DFT results

compound & space group & system & theory & remark & result \\
\hline
Ta4SnC2As & P-6m2 & - & DFT (r2SCAN) & - & resistivity times mean free path along worst axis 23.2 ×10⁻¹⁶ Ω m² \\
BaHo2NiO5 & Immm & temperature: 300 & Boltzmann equation in PBEsol & without scattering by spins & mean lattice thermal conductivity at 300 K by the Boltzmann equation in PBEsol 2.95 W/(m K); lattice thermal conductivity in its worst direction at 300 K by the Boltzmann equation in PBEsol 2.30 W/(m K); ratio of the best direction's lattice thermal conductivity to the worst's at 300 K by the Boltzmann equation in PBEsol 1.65 \\